r2SCAN with HSE06 band edges predicts that Br vacancy in K2(OH)Br (P21/m) has a zero-phonon energy for hole capture at a centre of charge 0 of 3.95 eV, a reorganization energy for hole capture by the q = 0 defect of 0.72 eV, an average phonon energy ⟨ħω⟩ for hole trapping at a defect of charge 0 of 39 meV, a S (Huang–Rhys, lower bound) for h⁺ capture at q = 0 of 18.6, a classical nonradiative hole-trapping barrier (defect charge 0 before capture) of 3.62 eV and a vertical emission energy for radiative hole capture by the 0 state of 3.23 eV.
r2SCAN with HSE06 band edges gives interstitial silicon in β-silicon nitride (No. 176) (remark: further charges may be stable) a zero-phonon line for electron capture in charge state +2 of 3.64 eV, a structural relaxation energy after a defect of charge +2 captures an electron of 0.62 eV, a mean phonon energy of the q → q − 1 electron-capture transition with q = +2 of 79 meV and a peak photon energy emitted if electron capture by the +2 charge state is radiative of 3.02 eV.
r2SCAN with HSE06 band edges gives antisite aluminum on the silicon sublattice in Al2O5Si (No. 58) a zero-phonon line for electron capture in charge state 0 of 4.80 eV, a structural relaxation energy after a defect of charge 0 captures an electron of 1.53 eV, a mean phonon energy of the q → q − 1 electron-capture transition with q = 0 of 81 meV, a lower bound to the Huang-Rhys S factor for electron capture at a centre in charge state 0 of 18.9, a classical energy barrier to non-radiative electron capture by the defect in charge state 0 of 1.74 eV and a peak photon energy emitted if electron capture by the 0 charge state is radiative of 3.27 eV.
r2SCAN+rVV10 with HSE06 band edges predicts that fluorine incorporated on the tellurium sublattice in BeTe4Zn3 (No. 215) has a zero-phonon energy for hole capture at a centre of charge 0 of 1.67 eV, a reorganization energy for hole capture by the q = 0 defect of 1.16 eV, an average phonon energy ⟨ħω⟩ for hole trapping at a defect of charge 0 of 14 meV, a S (Huang–Rhys, lower bound) for h⁺ capture at q = 0 of 80.8 and a classical nonradiative hole-trapping barrier (defect charge 0 before capture) of 0.06 eV.
r2SCAN+rVV10 with HSE06 band edges gives I on S's site in 2H-MoS2 (P63/mmc) a zero-phonon energy for hole capture at a centre of charge 0 of 1.04 eV, a reorganization energy for hole capture by the q = 0 defect of 0.05 eV, a vertical emission energy for radiative hole capture by the 0 state of 0.99 eV and a luminescence band width at 300 K for capture of a hole by the defect with charge 0 of 0.12 eV.
r2SCAN with HSE06 band edges predicts that antisite germanium on the tellurium sublattice in BaGeO6Te (No. 188) (remark: further charges may be stable) has a zero-phonon line for electron capture in charge state -1 of 2.07 eV, a structural relaxation energy after a defect of charge -1 captures an electron of 1.50 eV, a mean phonon energy of the q → q − 1 electron-capture transition with q = -1 of 67 meV, a lower bound to the Huang-Rhys S factor for electron capture at a centre in charge state -1 of 22.5 and a classical energy barrier to non-radiative electron capture by the defect in charge state -1 of 0.05 eV.
HSE gives chlorine incorporated on the oxygen sublattice in barium tetratitanate (No. 59) (4e site (0.25, 0.6, 0.94)) (remark: further charges may be stable) a zero-phonon energy for hole capture at a centre of charge 0 of 3.80 eV, a reorganization energy for hole capture by the q = 0 defect of 0.88 eV, an average phonon energy ⟨ħω⟩ for hole trapping at a defect of charge 0 of 85 meV, a S (Huang–Rhys, lower bound) for h⁺ capture at q = 0 of 10.3, a classical nonradiative hole-trapping barrier (defect charge 0 before capture) of 2.43 eV and a vertical emission energy for radiative hole capture by the 0 state of 2.92 eV.
r2SCAN with HSE06 band edges predicts that interstitial H in YVO4 (Cmcm) has a zero-phonon energy for hole capture at a centre of charge 0 of 3.60 eV, a reorganization energy for hole capture by the q = 0 defect of 1.15 eV, an average phonon energy ⟨ħω⟩ for hole trapping at a defect of charge 0 of 82 meV, a S (Huang–Rhys, lower bound) for h⁺ capture at q = 0 of 14.0, a classical nonradiative hole-trapping barrier (defect charge 0 before capture) of 1.31 eV and a vertical emission energy for radiative hole capture by the 0 state of 2.45 eV.
r2SCAN+rVV10 with HSE06 band edges predicts that a thulium-site vacancy in CsSe3TmZn (No. 63) (remark: further charges may be stable) has a zero-phonon line for electron capture in charge state -2 of 1.45 eV, a structural relaxation energy after a defect of charge -2 captures an electron of 0.45 eV, a mean phonon energy of the q → q − 1 electron-capture transition with q = -2 of 18 meV, a lower bound to the Huang-Rhys S factor for electron capture at a centre in charge state -2 of 25.0, a classical energy barrier to non-radiative electron capture by the defect in charge state -2 of 0.57 eV and a peak photon energy emitted if electron capture by the -2 charge state is radiative of 1.01 eV.
r2SCAN with HSE06 band edges predicts that antisite mercury on the magnesium sublattice in HgMgO2 (No. 166) has a zero-phonon line for electron capture in charge state +1 of 2.18 eV, a structural relaxation energy after a defect of charge +1 captures an electron of 0.38 eV, a mean phonon energy of the q → q − 1 electron-capture transition with q = +1 of 56 meV, a lower bound to the Huang-Rhys S factor for electron capture at a centre in charge state +1 of 6.7, a classical energy barrier to non-radiative electron capture by the defect in charge state +1 of 2.16 eV and a peak photon energy emitted if electron capture by the +1 charge state is radiative of 1.80 eV.
r2SCAN with HSE06 band edges predicts that Li on Mg's site in calcium ferrite-type MgAl2O4 (Pnma) (remark: further charges may be stable) has a zero-phonon line for electron capture in charge state 0 of 5.77 eV, a structural relaxation energy after a defect of charge 0 captures an electron of 1.80 eV, a mean phonon energy of the q → q − 1 electron-capture transition with q = 0 of 75 meV, a lower bound to the Huang-Rhys S factor for electron capture at a centre in charge state 0 of 23.9, a classical energy barrier to non-radiative electron capture by the defect in charge state 0 of 2.19 eV and a peak photon energy emitted if electron capture by the 0 charge state is radiative of 3.97 eV.
r2SCAN with HSE06 band edges gives silicon incorporated on the nitrogen sublattice in Hf2N2O (No. 1) (at (0.98, 0.2, 0.92), Wyckoff 1a) (remark: further charges may be stable) a zero-phonon energy for hole capture at a centre of charge -1 of 2.17 eV, a reorganization energy for hole capture by the q = -1 defect of 0.74 eV, an average phonon energy ⟨ħω⟩ for hole trapping at a defect of charge -1 of 54 meV, a S (Huang–Rhys, lower bound) for h⁺ capture at q = -1 of 13.7, a classical nonradiative hole-trapping barrier (defect charge -1 before capture) of 0.69 eV and a vertical emission energy for radiative hole capture by the -1 state of 1.43 eV.
r2SCAN with HSE06 band edges gives a boron-site vacancy in boron carbide (No. 8) (at (0.69, 0, 0.81), Wyckoff 2a) (remark: further charges may be stable) a zero-phonon line for electron capture in charge state 0 of 2.45 eV, a structural relaxation energy after a defect of charge 0 captures an electron of 0.51 eV, a mean phonon energy of the q → q − 1 electron-capture transition with q = 0 of 47 meV, a lower bound to the Huang-Rhys S factor for electron capture at a centre in charge state 0 of 10.9, a classical energy barrier to non-radiative electron capture by the defect in charge state 0 of 1.86 eV and a peak photon energy emitted if electron capture by the 0 charge state is radiative of 1.95 eV.
r2SCAN with HSE06 band edges gives iron incorporated on the magnesium sublattice in barium magnesium tantalate (No. 164) (remark: further charges may be stable) a zero-phonon energy for hole capture at a centre of charge 0 of 3.06 eV, a reorganization energy for hole capture by the q = 0 defect of 0.81 eV, an average phonon energy ⟨ħω⟩ for hole trapping at a defect of charge 0 of 83 meV, a S (Huang–Rhys, lower bound) for h⁺ capture at q = 0 of 9.7, a classical nonradiative hole-trapping barrier (defect charge 0 before capture) of 1.57 eV and a vertical emission energy for radiative hole capture by the 0 state of 2.25 eV.
r2SCAN with HSE06 band edges predicts that N on O's site in Ba2InSbO6 (Fm-3m) has a zero-phonon energy for hole capture at a centre of charge -1 of 2.34 eV, a reorganization energy for hole capture by the q = -1 defect of 0.86 eV, an average phonon energy ⟨ħω⟩ for hole trapping at a defect of charge -1 of 48 meV, a S (Huang–Rhys, lower bound) for h⁺ capture at q = -1 of 17.9, a classical nonradiative hole-trapping barrier (defect charge -1 before capture) of 0.64 eV and a vertical emission energy for radiative hole capture by the -1 state of 1.48 eV.
r2SCAN+rVV10 with HSE06 band edges gives iron incorporated on the palladium sublattice in palladium selenite (No. 12) a zero-phonon line for electron capture in charge state +1 of 1.52 eV, a structural relaxation energy after a defect of charge +1 captures an electron of 0.20 eV, a mean phonon energy of the q → q − 1 electron-capture transition with q = +1 of 58 meV, a lower bound to the Huang-Rhys S factor for electron capture at a centre in charge state +1 of 3.4, a classical energy barrier to non-radiative electron capture by the defect in charge state +1 of 2.22 eV and a peak photon energy emitted if electron capture by the +1 charge state is radiative of 1.32 eV.
r2SCAN+rVV10 with HSE06 band edges gives antisite tin on the cadmium sublattice in stannite Ag2CdS4Sn (remark: further charges may be stable) a zero-phonon line for electron capture in charge state +2 of 0.68 eV, a structural relaxation energy after a defect of charge +2 captures an electron of 0.41 eV, a mean phonon energy of the q → q − 1 electron-capture transition with q = +2 of 26 meV, a lower bound to the Huang-Rhys S factor for electron capture at a centre in charge state +2 of 15.6 and a classical energy barrier to non-radiative electron capture by the defect in charge state +2 of 0.04 eV.
r2SCAN with HSE06 band edges predicts that interstitial silicon in HT-clinoenstatite magnesium metasilicate (remark: further charges may be stable) has a zero-phonon energy for hole capture at a centre of charge 0 of 4.13 eV, a reorganization energy for hole capture by the q = 0 defect of 1.42 eV, an average phonon energy ⟨ħω⟩ for hole trapping at a defect of charge 0 of 72 meV, a S (Huang–Rhys, lower bound) for h⁺ capture at q = 0 of 19.6, a classical nonradiative hole-trapping barrier (defect charge 0 before capture) of 1.29 eV and a vertical emission energy for radiative hole capture by the 0 state of 2.71 eV.
r2SCAN with HSE06 band edges gives lead incorporated on the bismuth sublattice in Bi4O11V2 (No. 2) (Wyckoff position 2i (0.26, 0.09, 0.35)) a zero-phonon line for electron capture in charge state 0 of 2.43 eV, a structural relaxation energy after a defect of charge 0 captures an electron of 0.93 eV, a mean phonon energy of the q → q − 1 electron-capture transition with q = 0 of 53 meV, a lower bound to the Huang-Rhys S factor for electron capture at a centre in charge state 0 of 17.5, a classical energy barrier to non-radiative electron capture by the defect in charge state 0 of 0.60 eV and a peak photon energy emitted if electron capture by the 0 charge state is radiative of 1.50 eV.
r2SCAN with HSE06 band edges predicts that cadmium incorporated on the rubidium sublattice in H5PdRb3 (No. 127) (Wyckoff position 4h (0.18, 0.68, 0.5)) has a zero-phonon energy for hole capture at a centre of charge -1 of 2.17 eV, a reorganization energy for hole capture by the q = -1 defect of 1.32 eV, an average phonon energy ⟨ħω⟩ for hole trapping at a defect of charge -1 of 44 meV, a S (Huang–Rhys, lower bound) for h⁺ capture at q = -1 of 29.9, a classical nonradiative hole-trapping barrier (defect charge -1 before capture) of 0.14 eV and a vertical emission energy for radiative hole capture by the -1 state of 0.85 eV.
r2SCAN with HSE06 band edges predicts that fluorine incorporated on the oxygen sublattice in strontium peroxide (No. 15) has a zero-phonon line for electron capture in charge state 0 of 3.45 eV, a structural relaxation energy after a defect of charge 0 captures an electron of 1.45 eV, a mean phonon energy of the q → q − 1 electron-capture transition with q = 0 of 34 meV, a lower bound to the Huang-Rhys S factor for electron capture at a centre in charge state 0 of 42.6, a classical energy barrier to non-radiative electron capture by the defect in charge state 0 of 0.69 eV and a peak photon energy emitted if electron capture by the 0 charge state is radiative of 2.00 eV.
r2SCAN with HSE06 band edges gives niobium incorporated on the hafnium sublattice in hafnium tungstate (No. 198) (remark: further charges may be stable) a zero-phonon energy for hole capture at a centre of charge 0 of 3.70 eV, a reorganization energy for hole capture by the q = 0 defect of 0.63 eV, an average phonon energy ⟨ħω⟩ for hole trapping at a defect of charge 0 of 110 meV, a S (Huang–Rhys, lower bound) for h⁺ capture at q = 0 of 5.7, a classical nonradiative hole-trapping barrier (defect charge 0 before capture) of 3.74 eV and a vertical emission energy for radiative hole capture by the 0 state of 3.07 eV.
r2SCAN with HSE06 band edges gives antisite titanium on the lithium sublattice in Cs3LiO16Ti7 (No. 1) (remark: further charges may be stable) a zero-phonon energy for hole capture at a centre of charge +2 of 3.64 eV, a reorganization energy for hole capture by the q = +2 defect of 0.92 eV, an average phonon energy ⟨ħω⟩ for hole trapping at a defect of charge +2 of 82 meV, a S (Huang–Rhys, lower bound) for h⁺ capture at q = +2 of 11.2, a classical nonradiative hole-trapping barrier (defect charge +2 before capture) of 2.02 eV and a vertical emission energy for radiative hole capture by the +2 state of 2.73 eV.
r2SCAN with HSE06 band edges gives magnesium incorporated on the lithium sublattice in beta-lithium phosphate (at (0, 0.16, 0), Wyckoff 2a) a zero-phonon energy for hole capture at a centre of charge 0 of 6.99 eV, a reorganization energy for hole capture by the q = 0 defect of 1.46 eV, an average phonon energy ⟨ħω⟩ for hole trapping at a defect of charge 0 of 76 meV, a S (Huang–Rhys, lower bound) for h⁺ capture at q = 0 of 19.3, a classical nonradiative hole-trapping barrier (defect charge 0 before capture) of 5.22 eV and a vertical emission energy for radiative hole capture by the 0 state of 5.53 eV.